With r2SCAN meta-GGA, we obtain for PdAuZn (Cm) an ε_1 at 633 nm of -6.7 and an imaginary part of the dielectric function at 633 nm of 15.
Calculations on Zn₄AuLa₂Ge₃ (P4̄m2, No. 115) with r2SCAN meta-GGA yield an ε_1 at 633 nm of 3.6 and an imaginary part of the dielectric function at 633 nm of 25.
Calculations on Y₆SbP₂Te₃ (C2/m, No. 12) with r²SCAN+rVV10 yield an ε_1 at 633 nm of 6.7 and an imaginary part of the dielectric function at 633 nm of 6.5.
Calculations on AlYSi (Cmcm, No. 63) with r2SCAN meta-GGA yield an ε_1 at 633 nm of 5.9 and an imaginary part of the dielectric function at 633 nm of 21.
With r2SCAN meta-GGA, we obtain for MgIrSn (F-43m) an ε_1 at 633 nm of -8.9 and an imaginary part of the dielectric function at 633 nm of 13.
Calculations on InNbRh₂ (Fm3̄m, No. 225) with r2SCAN meta-GGA yield an ε_1 at 633 nm of 14 and an imaginary part of the dielectric function at 633 nm of 20.
Calculations on ZnNi₃Ca₂P₄ (P4̄m2, No. 115) with r2SCAN meta-GGA yield an ε_1 at 633 nm of -1.1 and an imaginary part of the dielectric function at 633 nm of 8.6.
With r2SCAN meta-GGA, we obtain for Cu₆Mg₆Ca (Immm, No. 71) an ε_1 at 633 nm of -17 and an imaginary part of the dielectric function at 633 nm of 6.5.
Calculations on HfNb15 (Pm-3m) with r2SCAN meta-GGA yield an ε_1 at 633 nm of -3.5 and an imaginary part of the dielectric function at 633 nm of 15.
With r2SCAN meta-GGA, we obtain for CaSc (P4/nmm) an ε_1 at 633 nm of -10 and an imaginary part of the dielectric function at 633 nm of 11.
Calculations on ZnCu₂La₈ (C2/m, No. 12) with r2SCAN meta-GGA yield an ε_1 at 633 nm of -13 and an imaginary part of the dielectric function at 633 nm of 24.
Calculations on AuRuY₂C (P4/mmm, No. 123) with r2SCAN meta-GGA yield an ε_1 at 633 nm of -1.2 and an imaginary part of the dielectric function at 633 nm of 14.
With r2SCAN meta-GGA, we obtain for PdCu2Au9 (P4/mmm) an ε_1 at 633 nm of -8.4 and an imaginary part of the dielectric function at 633 nm of 8.6.
Calculations on Ba2IrPt3Sn4 (P-4m2) with r2SCAN meta-GGA yield an ε_1 at 633 nm of -7.9 and an imaginary part of the dielectric function at 633 nm of 13.
Calculations on Sn₄Ca (Imma, No. 74) with r2SCAN meta-GGA yield an ε_1 at 633 nm of -23 and an imaginary part of the dielectric function at 633 nm of 25.
With r2SCAN meta-GGA, we obtain for Pd₆HfLi (P4/mmm, No. 123) an ε_1 at 633 nm of 9.5 and an imaginary part of the dielectric function at 633 nm of 20.
With r2SCAN meta-GGA, we obtain for Cu₂Mg₄Y (P4₂/mnm, No. 136) an ε_1 at 633 nm of -15 and an imaginary part of the dielectric function at 633 nm of 13.
Calculations on Pt₃Y (P6₃/mmc, No. 194) with r2SCAN meta-GGA yield an ε_1 at 633 nm of 12 and an imaginary part of the dielectric function at 633 nm of 19.
With r2SCAN meta-GGA, we obtain for Y₃LaB₂₄ (Pmmm, No. 47) an ε_1 at 633 nm of 1.1 and an imaginary part of the dielectric function at 633 nm of 1.2.
With r2SCAN meta-GGA, we obtain for Pt₂Ca₃ (P3̄m1, No. 164) an ε_1 at 633 nm of -0.98 and an imaginary part of the dielectric function at 633 nm of 6.5.
Calculations on Ti4Ru3Ir (Pmmm) with r2SCAN meta-GGA yield an ε_1 at 633 nm of 21 and an imaginary part of the dielectric function at 633 nm of 34.
With r2SCAN meta-GGA, we obtain for AlIn₂Ag₄Sr (R3̄m, No. 166) an ε_1 at 633 nm of -13 and an imaginary part of the dielectric function at 633 nm of 22.
With r2SCAN meta-GGA, we obtain for antiperovskite TlSm₃C an ε_1 at 633 nm of 8.2 and an imaginary part of the dielectric function at 633 nm of 19.
Calculations on MgSn (R-3m) with r2SCAN meta-GGA yield an ε_1 at 633 nm of 8.7 and an imaginary part of the dielectric function at 633 nm of 21.